Computed values

Mn4Li6TeF12 (I-43m); r²SCAN+U; unit cell volume (46 atoms): 711.2 Å³
AlCo5Si2 (P4/mmm); r2SCAN; unit cell volume: 86.32 Å³; number of atoms in the cell: 8; volume per atom: 10.79 Å³
Cr3Si-type AlMo3; r²SCAN+rVV10; unit cell volume (8 atoms): 120.7 Å³
IrOS (P3m1); rev-vdW-DF2; unit cell volume: 43.18 Å³; number of atoms in the cell: 3
SbAsTe3 (Pnma); HSE06+D3; unit cell volume: 620.1 Å³; number of atoms in the cell: 20
K2FeAlB2P4O18H2 (P1); r²SCAN+U; unit cell volume (Z = 1): 334.8 Å³
FeBiO (R-3m); SevenNet-0 (machine-learned potential); unit cell volume (hexagonal axes, Z = 6): 313.1 Å³
CaPt4O8 (R-3m); PET-OMat-S (machine-learned potential); unit cell volume (hexagonal axes): 585.7 Å³; number of atoms in the cell: 39